[r2SCAN+rVV10] Ge2Br3Cl in C2/m: hole mass (at 5° from a) = 1.1 m_e, hole mass (at 5° from the normal to the ab plane) = 1.7 m_e, hole mass (along b) = 2.0 m_e
[r2SCAN] Y₄Ta₂Ge₃C₃ in C2/c: electrons per atom (filled shells, C 2p) = 3.3, band centre from the Fermi level (filled shells, C 2p) = -3.15 eV
[r2SCAN] MgZnS₂ in P3m1, at 300 K: median free path (heat carriers) = 130 nm, median speed (heat carriers) = 2.7 km/s, median lifetime (heat carriers) = 42 ps
[revTPSS] GaBAs₂ in R3m: computed band gap = 0.17 eV
[r2SCAN] TiIrGe in P-6m2, -0.75% uniaxial strain along [0001]: lattice constant a = 4.258 Å, lattice constant c = 2.844 Å, density = 11.63 g/cm³, mean distance to the nearest neighbour = 2.585 Å, shortest distance from Ti to its first shell of neighbours = 2.840 Å, longest distance from Ti to its first shell of neighbours = 2.844 Å
[r2SCAN] Sc5Ga2Sn2 in Cmce: width of hyperbolic range = 0.00 eV, mean interband ε2 from 800 to 2500 nm = 37
[G₀W₀@r2SCAN (with r2SCAN's spin-orbit coupling added)] KTaO₃ in Pm-3m: computed least direct gap by G0W0 with spin-orbit coupling = 4.41 eV, computed excess of the least direct gap over the band gap by G0W0 with spin-orbit coupling = 0.65 eV
[PET-MAD-S 1.6 (machine-learned potential)] ZnCd₅S₄Te₂ in P1: energy of formation = -0.73 eV/atom
[r2SCAN+SOC] Cu₃AuS₂ in P1, n-type conduction (remark: The undoped crystal's own electrons and holes change the coefficient by 10 μV/K or more up to 10¹⁸ per cm³ at 600 K and up to 10¹⁹ at 900 K, and the second set's often at heavier doping and lower temperature too. Those values hang on the gap, and on giving electrons and holes the same relaxation time. r2SCAN usually makes a gap too narrow. HSE06 gives these bands a gap of 1.12 eV): highest power factor over relaxation time (with a coefficient of at least 100 microvolt per K, 300 K) = 6.8 ×10¹⁰ W/(m K² s)
[PET-OMAD-S (machine-learned potential)] C15 TaCr₂, +1% uniaxial strain along [111]: lowest optical phonon at the zone centre (negative if imaginary) = 141.8 cm⁻¹
[r2SCAN] Fe₅CoGa₂ in Pbam (remark: metallic, and in good metals electrons carry most of the heat): bulk over shear modulus = 2.32, longitudinal sound speed = 5.60 km/s, transverse sound speed = 2.93 km/s, mean sound speed = 3.28 km/s, Debye temperature = 425 K, minimum lattice thermal conductivity = 1.2 W/(m K)
[r2SCAN] clathrate-I Na₄Si₂₃: states at the Fermi level = 0.29 per eV per atom
[PBEsol] Hg2SSe in I-42d, (110) surface, 10.6 Å film: surface ionization energy = 5.36 eV
[r2SCAN] ScZr₅In₃ in P6₃/mcm: plasma frequency = 3.05 eV, rms Fermi velocity = 3.20 ×10⁵ m/s, resistivity times mean free path = 18.2 ×10⁻¹⁶ Ω m², lowest plasma frequency = 1.98 eV, highest plasma frequency = 4.47 eV, resistivity times mean free path along best axis = 8.72 ×10⁻¹⁶ Ω m²
[r2SCAN] TaNbNiPd in P4mm: field gradient Vzz (Pd) = -3.08 ×10²¹ V/m², field gradient's asymmetry (Pd) = 0.00, quadrupole coupling size (Pd) = 49.2 MHz, highest NQR line (Pd) = 14.8 MHz
[PBEsol] Zn₂MgSi₂O₇ in P-42₁m (remark: without LO-TO splitting): top optical phonon = 1028 cm-1
[r2SCAN] Cr₄GeC₂P in P-6m2, sulfur on the phosphorus site, 1 in 4: lattice constant a = 3.035 Å, lattice constant c = 11.54 Å, mean distance from the doped site to its 6 nearest neighbours = 2.418 Å, change in volume per atom = 1.848 %
[r2SCAN] MnCo₅Ga₂ in I4/mmm: nearest neighbours (Co–Co) = 2.45 Å, nearest neighbours (Mn–Co) = 2.45 Å, nearest neighbours (Co–Ga) = 2.49 Å
[r2SCAN] Nb₆NiAl in Pm-3: net moment = 0.00 μB/atom
[r2SCAN] TaFePd6 in P4/mmm: largest atomic moment = 3.56 μB, magnetisation = 0.39 T, size of the spin polarisation at Fermi level = 40 %, lead of parallel spins over the best other order = 11 meV per magnetic atom
[r2SCAN+rVV10] InBi in Fm-3m: absorption of a small sphere in water (400 to 700 nm) = 7.3 μm²/μm³, absorption of a small sphere in water (700 to 1350 nm) = 2.6 μm²/μm³
[r2SCAN] ferroelectric CsH₂PO₄ (remark: signs depend on the cell's orientation): second-harmonic coefficient (d22) = 0.18 pm/V, second-harmonic coefficient (d16) = 0.18 pm/V, second-harmonic coefficient (d14) = -0.11 pm/V, second-harmonic coefficient (d23) = 0.05 pm/V
[r2SCAN] Ba₃Mg₄Ag₄ in Immm: width of hyperbolic range = 0.00 eV, mean interband ε2 from 800 to 2500 nm = 44
[r2SCAN with the coupling to phonons] TiV3O in P4/mmm, spin-orbit: if heavy: Sommerfeld coefficient γ in r2SCAN, with any correction for spin-orbit coupling = 11.12 mJ/(mol K²)